Simulation summary

Mg2PdSn2, film, in (101) orientation,, approximately 9 Å thick, indexed in the ordered unit cell, with Zn on the outermost Mg sites / optB88-vdW / work function φ: 4.23 eV
Bi25O40V (space group C2, #5) / r2SCAN / electron effective mass: 0.73 m0
LaNdO7Zr2 (space group Imma, #74) / r2SCAN (remark: 4f levels left out) / E_above_hull: 1 meV/atom / crystal density: 6.16 g/cm3
Ag5Ca4Sc (space group P4/mmm, #123) / r2SCAN / abs. cross section per particle volume (small sphere in water, 400–700 nm): 45 μm²/μm³ / abs. cross section per particle volume (small sphere in water, 700–1350 nm): 7.4 μm²/μm³
tetragonal CdCu2GeSe4, Cu monovacancy / HSE06 / (0/−1) level relative to the valence band maximum: 0.05 eV / (0/−1) level's depth below the conduction band minimum: 0.80 eV
CuGe3Y (space group P2/m, #10) / r2SCAN / real part ε1 of the complex permittivity for 633 nm light: -1.0 / imaginary part of the dielectric constant at a wavelength of 633 nm: 25
GeS2Se4Sn2 (space group P3m1, #156), neutral H interstitial, supercell of 36 atoms / r2SCAN+D3(BJ) / maximum change in position of a host atom: 0.540 Å
InMg3Ni2 (space group Fd-3m, #227) / r2SCAN / abs. cross section per particle volume (small sphere in water, 400–700 nm): 14 μm²/μm³ / abs. cross section per particle volume (small sphere in water, 700–1350 nm): 4.1 μm²/μm³
B2BaO6Zr (space group R-3, #148) / r2SCAN / lowest Γ-point phonon frequency excluding acoustic modes (imaginary reported as negative): 74.95 cm-1
Br6CeIn2Na (space group R3, #146) / r2SCAN+U / E_above_hull: 35 meV/atom / crystal density: 3.97 g/cm3
O8S2TlV (space group P-3, #147) / r2SCAN+U / unsigned on-site spin magnetic moment (V, w/ SOC): 1.57 Bohr magnetons / net spin magnetic moment including spin–orbit interaction: 2.00 μB per formula unit
O5Sn2Zn (space group Cmcm, #63) / r2SCAN / elastic constant C11: 253 GPa / elastic constant C12: 124 GPa / elastic constant C13: 103 GPa / elastic constant C22: 275 GPa / elastic constant C23: 99.8 GPa / elastic constant C33: 259 GPa
O3YZr (space group C2, #5), T = 300 K / r2SCAN / a-axis κph within one 100 nm crystallite: 2.2 W/m·K / κL ∥ b (within one 100 nm grain): 2.0 W/m·K / single-grain lattice thermal conductivity κl (c axis, 100 nm grain): 2.0 W/m·K
BCu3K4O5 (space group Pnma, #62) / r2SCAN+U / volume per atom: 18.1 Å³ per atom
ordered Mg0.5Zn0.5S (space group Pmc21, #26), interstitial S, under the most favorable growth conditions for the defect / r2SCAN with HSE06 band edges / ΔHf (EF = E_VBM + Eg/2): 1.24 eV
Y12InGa6 (space group Im-3) / r2SCAN / abs. cross section per particle volume (small sphere in water, 400–700 nm): 20 μm²/μm³ / abs. cross section per particle volume (small sphere in water, 700–1350 nm): 4.8 μm²/μm³